Pd5Ba in P6/mmm, No. 191; DFT (LDA); volume of the unit cell: 109.8 Å³; number of formula units Z: 1